crystal; symmetry; method; result
ThNbN3; R3c; DFT-r2SCAN; "density 9.09 g cm⁻³; E_coh per atom 6.94 eV per atom"
AlCo4Y; Cmmm; DFT-r2SCAN; "density 6.68 g cm⁻³; E_hull (compound itself excluded from the hull) 31 meV atom⁻¹; E_coh per atom 4.67 eV per atom; DOS at the Fermi level 0.52 per eV per atom"